DFT results

At the r2SCAN level, Ba4Hg5In3 in Pm shows a cell volume V of 383.4 Å³ and a number of atoms in the cell of 12.
According to optB88-vdW, Pb3SnTe4 in R-3m has a volume of the unit cell (hexagonal axes, Z = 3) of 831.1 Å³.
According to r2SCAN+rVV10, C11H15AgCl2N2O6S in P21 has a volume of the unit cell of 783.6 Å³ and a number of atoms in the cell of 76.
At the r2SCANh level, Zn2AgBO4 in I-42m, #121 shows a volume of the unit cell (Z = 2) of 165.0 Å³ and a volume per atom of 10.31 Å³.
At the vdW-DF3-opt2 level, NaF in I4/mmm shows a conventional cell volume of 131.7 Å³, a number of atoms in the cell of 8 and a volume per atom of 16.46 Å³.
At the r2SCAN+rVV10 level, Cs2TeS3 in P21/c, #14 shows a unit cell volume of 1741 Å³ and a number of formula units Z of 8.
According to PET-MAD-S 1.6 (machine-learned potential), ScCaSeS in R3m, #160 has a unit cell volume (hexagonal axes, 12 atoms) of 256.8 Å³.
According to PBE, GaInTe2 in P2/m, #10 has a unit cell volume of 343.0 Å³ and a number of formula units Z of 3.
According to SevenNet-l3i5 (machine-learned potential), pyrochlore Ru2Cd2O7 has a unit cell volume of 1079 Å³, a number of atoms in the cell of 88 and a volume per atom of 12.26 Å³.
At the PBEsol level, NiCoP in P4/nmm, #129 shows a unit cell volume (Z = 2) of 64.88 Å³ and a volume per atom of 10.81 Å³.
At the LDA level, SnAgPt2 in Fm-3m, #225 shows a cell volume V (Z = 4) of 258.6 Å³.
At the PBE level, AlInCu2Co2 in P-6m2, #187 shows a conventional cell volume of 81.01 Å³ and a number of formula units Z of 1.
At the r2SCAN level, AlInS2 in C2/c, #15 shows a unit-cell volume of 1628 Å³ and a number of formula units Z of 16.
At the PBE level, TiSe in Pm-3m, #221 shows a cell volume V (Z = 1) of 33.41 Å³.
According to rVV10, SnZrHfTe6 in P3m1, #156 has a volume of the unit cell (9 atoms) of 290.8 Å³ and a volume per atom of 32.31 Å³.
At the optB88-vdW level, PbCs2Si in Cmcm, #63 (remark: doubtful: it relaxed to a cell whose proportions differ from the given one's by over 8%) shows a unit cell volume of 747.3 Å³, a number of formula units Z of 4 and a volume per atom of 46.71 Å³.